DFT results

NiPdSi2 (space group Pmc21) was studied in r²SCAN, where its cell volume V equals 106.6 Å³ and its number of atoms in the cell equals 8.
Sc2Ge4InGaTe10 (space group P3m1) was studied in rVV10, where its cell volume V equals 537.2 Å³, its number of formula units Z equals 1 and its volume per atom equals 29.85 Å³.
Within PBEsol, Ti2Bi (space group I4/mmm) is found to have a unit-cell volume (Z = 4) of 236.6 Å³.
Fr2Cd2Te3 (space group C2/m) was studied in r2SCAN+rVV10, where its cell volume V equals 586.9 Å³, its number of formula units Z equals 2 and its volume per atom equals 41.92 Å³.
Within r²SCAN, Rb2Ni3S4 (space group Fmmm) is found to have a unit cell volume (36 atoms) of 803.4 Å³.
Within r²SCAN, Ce3NCl3 (space group P21/m) is found to have a cell volume V (14 atoms) of 339.1 Å³.
Y3Mg3C (space group Fd-3m) was studied in r²SCAN, where its unit cell volume equals 2607 Å³ and its number of atoms in the cell equals 112.
Co4Ir3 (space group Immm) was studied in r²SCAN, where its volume of the conventional unit cell equals 175.4 Å³ and its number of formula units Z equals 2.
Within r2SCAN+rVV10, Ga2SeS (space group P63mc) is found to have a conventional cell volume of 184.6 Å³ and a number of formula units Z of 2.
Within optB88-vdW, CdZn3Te4 (space group P3m1) is found to have a cell volume of 253.4 Å³ and a number of atoms in the cell of 8.
Within PET-OMAD-S (machine-learned potential), CdLaPd (space group P-62m) is found to have a unit cell volume of 207.1 Å³ and a number of formula units Z of 3.
Within r²SCAN, Y2Ge2O7 (space group C2/m) is found to have a volume of the unit cell (Z = 2) of 311.3 Å³ and a volume per atom of 14.15 Å³.
Within PET-OMat-S+D3(BJ) (machine-learned potential), C18H10Br2N2O4 (space group P21/c) is found to have a unit cell volume (Z = 2) of 756.4 Å³ and a volume per atom of 10.51 Å³.
Within r²SCAN, Ti5GaSb2 (space group I4/mcm) is found to have a cell volume of 563.5 Å³ and a number of formula units Z of 4.
Within HSE06, MgZn3Se4 (space group I-42m) is found to have a unit-cell volume of 383.0 Å³ and a number of formula units Z of 2.
Within PBEsol, Ag2InGaGeO6 (space group C2) is found to have a volume of the unit cell of 299.2 Å³ and a number of atoms in the cell of 22.
Within r²SCAN, Ni2MnIn (space group I4/mmm) is found to have a cell volume (Z = 2) of 109.6 Å³.
V2SiB2 (space group P-6m2) was studied in r²SCAN, where its unit cell volume equals 50.30 Å³, its number of atoms in the cell equals 5 and its volume per atom equals 10.06 Å³.
Lu2PtGe6 (space group Cmce) was studied in r²SCAN, where its volume of the unit cell (72 atoms) equals 1380 Å³ and its volume per atom equals 19.17 Å³.
Within r²SCAN, Zr2AlSi (space group Amm2) is found to have a cell volume V (Z = 2) of 150.2 Å³.
HfAl3Si (space group Pbcm) was studied in r²SCAN, where its cell volume (20 atoms) equals 337.6 Å³.
Within PBEsol, Hf3TiH8 (space group I4/mmm) is found to have a unit-cell volume of 195.1 Å³ and a number of formula units Z of 2.
Within HSE06, PdCuSn4 (space group P4/mmm) is found to have a unit cell volume of 135.1 Å³ and a number of formula units Z of 1.
Ni2HfO4 (space group P1) was studied in r2SCAN+U, where its cell volume (Z = 3) equals 226.6 Å³ and its volume per atom equals 10.79 Å³.